Calculated properties

HSE06 + SOC run on orthorhombic SnBeN2 (Pna21, No. 33), electrons finished: Seebeck coefficient at 600 K (doping 1e+18 per cm³) = -409 μV/K, Seebeck coefficient at 600 K (doping 1e+19 per cm³) = -219 μV/K, Seebeck coefficient at 600 K (doping 1e+20 per cm³) = -75 μV/K
r²SCAN + SOC run on hexagonal Nb3SnS6 (P6322, No. 182), holes (remark: The undoped crystal's own electrons and holes change the coefficient by 10 μV/K or more up to 10²¹ per cm³ at 300 K, up to 10²¹ at 600 K and up to 10²¹ at 900 K, and the second set's often at heavier doping and lower temperature too. Those values hang on the overlap, and on giving electrons and holes the same relaxation time. r2SCAN can close a real gap. HSE06 gives these bands no gap) finished: Seebeck coefficient at 600 K (doping 1e+18 per cm³) = 28 μV/K, Seebeck coefficient at 600 K (doping 1e+19 per cm³) = 28 μV/K, Seebeck coefficient at 600 K (doping 1e+20 per cm³) = 27 μV/K, Seebeck coefficient at 600 K (doping 1e+21 per cm³) = 21 μV/K
HSE06 + SOC run on monoclinic C4H6ClCuN10 (P2/c, No. 13), electrons (remark: The electrons are so heavy that they may hop rather than move in bands, which the calculation assumes) finished: Seebeck coefficient at 600 K (doping 1e+18 per cm³) = -733 μV/K, Seebeck coefficient at 600 K (doping 1e+19 per cm³) = -534 μV/K, Seebeck coefficient at 600 K (doping 1e+20 per cm³) = -336 μV/K, Seebeck coefficient at 600 K (doping 1e+21 per cm³) = -134 μV/K
HSE06 + SOC run on PdSeO3 (P21/m), holes finished: Seebeck coefficient at 600 K (doping 1e+18 per cm³) = 709 μV/K, Seebeck coefficient at 600 K (doping 1e+19 per cm³) = 511 μV/K, Seebeck coefficient at 600 K (doping 1e+20 per cm³) = 315 μV/K, Seebeck coefficient at 600 K (doping 1e+21 per cm³) = 137 μV/K